## Rb2Gd4Ag4S9 (C2/m)
r²SCAN results
volume: 24 Å³ per atom

## AlCaNaSi2O7 (P21)
r²SCAN results
electrons per atom (filled shells, Al 3p): 0.7
band centre from the valence band top (filled shells, Al 3p): -3.72 eV
electrons per atom (filled shells, Si 3p): 0.9
band centre from the valence band top (filled shells, Si 3p): -3.98 eV
electrons per atom (filled shells, O 2p): 5.2
band centre from the valence band top (filled shells, O 2p): -2.39 eV

## Mg3Zn8Ga (R3m)
r²SCAN results
states at the Fermi level: 0.28 per eV per atom

## Al3LaCaO7 (P21)
r²SCAN results
powder d: 0.33 pm/V
largest d with pump and harmonic polarised alike: 0.43 pm/V
Miller ratio: 0.034 pm/V

## BaS2O7 (P-1)
r²SCAN results
elastic constant (C24): -19.8 GPa
elastic constant (C25): 0.9 GPa
elastic constant (C26): -0.9 GPa
elastic constant (C34): -13.8 GPa
elastic constant (C35): 0.4 GPa
elastic constant (C36): -1.9 GPa

## amorphous O0.6667Sn0.3333, titanium replacing tin
HSE06 results
remark: this method missed its lab check; a learned potential made the glass
standard deviation over sites of the vertical level above valence band (charge +1 to 0): 0.43 eV

## PuAc2Rb3O6 (C2/m)
r²SCAN results
energy of formation: -2.7 eV per atom

## GaPtCe (Pnma)
r²SCAN results
net moment: 0.4 μB per atom

## Mg5Ca (P6/mmm)
r²SCAN results
nearest neighbours (Mg–Mg): 3.03 Å
nearest neighbours (Ca–Mg): 3.50 Å

## 1T-PtS2
PBEsol, with HSE06's band energies results
weighted hole mobility: 150 cm²/(V s)
hole mobility in the basal plane, where the crystal is tetragonal, trigonal or hexagonal: 300 cm²/(V s)

## ThSiO4 (I41/amd)
HSE06 results
lattice thermal conductivity in HSE06 at 300 K in the best direction: 18.71 W/(m K)

## P-62m Pd2Si (11-21)/R-3m LiCoO2 (0001) stack
r²SCAN+rVV10 results
shortest distance across: 2.74 Å
interface dipole: 2.79 eV

## Co2CaGeP (I4mm)
r²SCAN results
states at the Fermi level per eV per atom of its element (Ca 3d): 0.26
states at the Fermi level per eV per atom of its element (Co 3d): 0.66
states at the Fermi level per eV per atom of its element (Ge 4s): 0.028
states at the Fermi level per eV per atom of its element (Ge 4p): 0.24
states at the Fermi level per eV per atom of its element (P 3p): 0.22

## Mg2TeO5 (C2/c)
HSE06 results
theoretical band gap: 4.4 eV

## β-GeS2, missing germanium atom, at (0.34, 0.5, 0.7), Wyckoff 4e, for the growth condition that minimizes the defect's E_f
r²SCAN+rVV10 with HSE06 band edges results
remark: further charges may be stable
formation energy with Fermi level at valence band top (charge +2): 0.18 eV
formation energy with Fermi level at valence band top (charge +1): 1.02 eV
formation energy with Fermi level at valence band top (charge 0): 2.07 eV
formation energy with Fermi level at valence band top (charge -1): 4.46 eV
formation energy with Fermi level at valence band top (charge -2): 6.69 eV
formation energy with Fermi level at valence band top (charge -3): 10.33 eV

## Al6In2AgZn (Amm2)
GGA-PBEsol results
volume: 19 Å³ per atom

## YPdP (P63/mmc)
r²SCAN results
wavelength (dip in reflectance): 400 nm
reflectance (dip in reflectance): 32 %

## Ni5Ti (Cmmm), uniaxially strained by -1% along [001]
r²SCAN results
lowest optical phonon at the zone centre (negative if imaginary): 179.9 cm⁻¹

## Cd2TeSe (P-4m2), start: r²SCAN
GW (G₀W₀@r²SCAN) results
theoretical band gap: 1.6 eV

## CaAl (Pbcm)
r²SCAN results
colour CIELAB (L*): 80
colour CIELAB (a*): 1
colour CIELAB (b*): 3
colour CIELAB (C*): 3

## P21/m MoTe2 (001)/Fm-3m ZrO2 (111) stack
r²SCAN+rVV10 results
remark: this method failed a lab check: work of separation
work of separation: 0.450 J/m²

## SrYCuSi3 (Fmmm)
r²SCAN results
energy of formation: -0.6 eV per atom

## PtRu5 (P-62m)
r²SCAN results
electrons per atom (filled shells, Ru 4d): 7.1
band centre from the Fermi level (filled shells, Ru 4d): -3.30 eV
electrons per atom (filled shells, Pt 5d): 8.7
band centre from the Fermi level (filled shells, Pt 5d): -4.68 eV

## LaPoI (Pmmn)
r²SCAN+rVV10 results
mean Bader charge (La): 1.75 e
mean Bader charge (Po): -1.09 e
mean Bader charge (I): -0.66 e